Calculated properties

With r²SCAN, we obtain for Mg₃VIr₄ in P4/mmm an E above hull of 0.0 meV atom⁻¹, an energy of cohesion of 5.29 eV/atom, a DOS(E_F) of 0.27 per eV per atom, a Sommerfeld parameter γ from the bare DOS at E_F of 5.04 mJ/(mol K²), a ρ_calc of 12.96 g/cm^3 and a formation energy with SOC of -0.485 eV/atom.

Calculations on strontium ferrate(IV) (SrFeO3) in C2/m with r2SCAN+U yield an E above hull of 24 meV atom⁻¹, a DOS(E_F) of 0.06 per eV per atom, a Sommerfeld parameter γ from the bare DOS at E_F of 0.75 mJ/(mol K²) and a ρ_calc of 5.39 g/cm^3. Experimentally, SrFeO3 (perovskite, Pm-3m) has a density of 5.488 g/cm³ (from unit-cell volume).

With r²SCAN, we obtain for CaCuSi in P6₃/mmc an E above hull of 12 meV atom⁻¹, an energy of cohesion of 3.97 eV/atom, a DOS(E_F) of 0.62 per eV per atom, a Sommerfeld parameter γ from the bare DOS at E_F of 4.38 mJ/(mol K²) and a ρ_calc of 3.63 g/cm^3.

With r²SCAN, we obtain for Sr₇EuIr₂O₁₂ in R32 an E above hull of 3 meV atom⁻¹, an energy of cohesion of 5.42 eV/atom, a DOS(E_F) of 0.37 per eV per atom, a Sommerfeld parameter γ from the bare DOS at E_F of 19.1 mJ/(mol K²), a ρ_calc of 6.91 g/cm^3 and a formation energy with SOC of -2.561 eV/atom.

Calculations on La₂Pd₃Al₉ in C2/c with r²SCAN yield an E above hull of 21 meV atom⁻¹, an energy of cohesion of 4.45 eV/atom, a DOS(E_F) of 0.39 per eV per atom, a Sommerfeld parameter γ from the bare DOS at E_F of 12.9 mJ/(mol K²) and a ρ_calc of 5.54 g/cm^3.

Calculations on Ba₂GeTeSe₅ in Cmc2₁ with r2SCAN+rVV10 yield an E above hull of 87 meV atom⁻¹, an energy of cohesion of 3.89 eV/atom, a DOS(E_F) of 0.12 per eV per atom, a Sommerfeld parameter γ from the bare DOS at E_F of 2.52 mJ/(mol K²), a ρ_calc of 5.35 g/cm^3 and a formation energy with SOC of -1.168 eV/atom.

With r²SCAN, we obtain for LaNi₉In₂ in P4/mbm an E above hull of 0.0 meV atom⁻¹, an energy of cohesion of 4.41 eV/atom, a DOS(E_F) of 0.78 per eV per atom, a Sommerfeld parameter γ from the bare DOS at E_F of 22.1 mJ/(mol K²) and a ρ_calc of 8.99 g/cm^3.

With r²SCAN, we obtain for Zr₂Fe₃Ru in P6₃/mmc an E above hull of 80 meV atom⁻¹, an energy of cohesion of 5.54 eV/atom, a DOS(E_F) of 0.58 per eV per atom, a Sommerfeld parameter γ from the bare DOS at E_F of 8.16 mJ/(mol K²) and a ρ_calc of 8.12 g/cm^3.